Calculated properties

Compound; Symmetry; Case; Functional; Remark; Result
Li4CrRhO6; P1; -; HSE06; -; "max. abs. magnetic moment per Cr atom (within atomic spheres) 1.70 μB; max. abs. magnetic moment per Rh atom (within atomic spheres) 0.57 μB"
monoclinic Ca3Rh2Ga4; C2/m; -; r²SCAN; -; "lightness in the CIE L*a*b* color space 77; CIELAB a* -1; CIELAB b* (+ yellow, − blue) 2; C* value in CIELAB color space 3"
tetragonal TiTa3Nb4; P4/mmm; -; PET-OMat-S (machine-learned potential); -; bulk elastic modulus 164 GPa
NaCuThS3; Cmcm; -; r²SCAN; -; energy offset between the first and second valence bands 0.00 eV
trigonal ordered PtS0.2Se1.6Te0.2; P3m1; neutral V_Se (site 8 of 8), 45-atom cell, from the pure elements; MS-PBEl; doubtful: it includes the strain energy of another functional's geometry; E_form 1.15 eV
monoclinic CuCdAuSiTe4; Pc; -; derived from AMSET without the carriers' screening of phonons (r²SCAN's bands fitted to HSE06's, with spin-orbit coupling), and from the phonons' Boltzmann equation (r²SCAN+rVV10); -; zT_max (n-type, 300 K, calculated κ_lat) 0.33
tetragonal ordered LuSi0.75Ge0.25S; I-42m; -; PBEsol; -; cell volume per atom 18.4 A^3/atom
trigonal Ga3Te2; P-3m1; -; r²SCAN+rVV10; -; "ρ_calc 5.39 g/cc; E_compound − E_competing phases 23 meV atom⁻¹; E_coh per atom 3.13 eV per atom; N(E_F) 0.05 per eV per atom"
rhombohedral AgAsSe2; R-3m; hole carriers; r²SCAN + SOC; The undoped crystal's own electrons and holes change the coefficient by 10 μV/K or more up to 10¹⁹ per cm³ at 300 K, up to 10²⁰ at 600 K and up to 10²⁰ at 900 K, and the second set's often at heavier doping and lower temperature too. Those values, of which some even have their sign reversed, hang on the gap, and on giving electrons and holes the same relaxation time. r2SCAN usually makes a gap too narrow. HSE06 gives these bands a gap of 0.36 eV; "maximum S²σ/τ at 300 K 64 ×10¹⁰ W/(m K² s); maximum S²σ/τ at 600 K 150 ×10¹⁰ W/(m K² s); maximum S²σ/τ at 900 K 200 ×10¹⁰ W/(m K² s)"
orthorhombic Sr4CoSbO8; Cmmm; -; HSE06; -; "theoretical E_g^dir 3.19 eV; theoretical SOC-corrected band gap 3.10 eV"
orthorhombic Sc3SiC3; Cmcm; -; r²SCAN; -; "PDOS(E_F) of scandium 3d orbitals per eV per atom of Sc 0.28; PDOS(E_F) of silicon 3p orbitals per eV per atom of Si 0.15; PDOS(E_F) of carbon 2p orbitals per eV per atom of C 0.20"
cubic MgTiIrIn; F-43m; -; PBEsol; doubtful; ε_s 39.9
Y2Cu2Al; Immm; -; r²SCAN; -; "unscreened free-carrier plasma energy ħω_p 4.22 eV; lowest of the three principal unscreened plasma energies 3.47 eV; ħω of the lowest plasmon 13.35 eV; −ε′/ε″ (633 nm) 0.88; percentage of solar radiation absorbed by an opaque slab 35 %; luminous transmittance T_lum for a 10 nm thin film 38 %"
K2LaAcO4; P2/m; -; r²SCAN; -; "K/μ 1.87; longitudinal elastic wave velocity (v_l) 4.57 km s⁻¹; S-wave velocity V_S 2.55 km s⁻¹; average acoustic velocity 2.84 km s⁻¹; Debye temperature θ_D 315 K; minimum lattice thermal conductivity 0.75 W m⁻¹ K⁻¹"
hexagonal Na3As (sodium arsenide); P63cm; -; r²SCAN; -; minimum Na–As interatomic distance 2.91 Å
CsNi(CN)2Br; I4/mmm; -; r²SCAN; -; "rms displacement of N along c at 298 K 0.174 Å; N RMS displacement ⊥ c at 298 K 0.122 Å; rms displacement of Br along c at 298 K 0.143 Å; Br RMS displacement ⊥ c at 298 K 0.153 Å"